We ran GGA-PBEsol on Mg3In2 [#164] and found that its lowest q = 0 optical phonon frequency ν_opt (minus sign if imaginary) is 59.16 cm^-1. Experimentally, HfO2 (phase not stated) has an electronic permittivity of 4 (refractive index squared) and a refractive index of 1.95 (infrared). When ferroelectric orthorhombic HfO2 is calculated with GGA-PBEsol, the lowest q = 0 optical phonon frequency ν_opt (minus sign if imaginary) is 120.0 cm^-1, the orientationally averaged electronic relative permittivity ε_r,∞ is 5.133 and the long-wavelength index of refraction (isotropic average) is 2.266. We ran PET-OMAD-S (machine-learned potential) on MgScAu2Si2 [P-6m2] and found that its lowest q = 0 optical phonon frequency ν_opt (minus sign if imaginary) is 75.42 cm^-1. When Ag2ZnSiS4 [Pc] is calculated with HISS, the lowest q = 0 optical phonon frequency ν_opt (minus sign if imaginary) is 40.34 cm^-1.